Computed values

orthorhombic Ga1 S6 Y3 (Cmc21, #36), p-type transport / HSE06 + spin-orbit coupling / Seebeck coefficient at 600 K (doping 1e+18 per cm³) 686 μV/K / Seebeck coefficient at 600 K (doping 1e+19 per cm³) 489 μV/K / Seebeck coefficient at 600 K (doping 1e+20 per cm³) 297 μV/K / Seebeck coefficient at 600 K (doping 1e+21 per cm³) 143 μV/K